Simulation summary

## Ba2Pd2Zn (Immm)
DFT (r2SCAN) results
position of the reflectivity dip: 450 nm
reflectance at the local minimum of the reflection spectrum: 39 %